{"formula": "Tl2HgSiSe4", "sg": "I-42m", "case": "+3.6% shear strain between [110] and [001]", "xc": "DFT-HSE06", "computed band gap Eg [eV]": 1.46}
{"formula": "monoclinic ordered Zr0.5Ti0.5Te2", "sg": "C2/m", "xc": "HSE06+D3(BJ)", "computed band gap Eg [eV]": 0.00}
{"formula": "tetragonal Ba3SrIn4N4", "sg": "I4mm", "xc": "DFT-HSE06", "computed band gap Eg [eV]": 0.00}
{"formula": "triclinic Bi2MnPd3O8", "sg": "P-1", "xc": "r²SCAN+U", "computed band gap Eg [eV]": 0.00}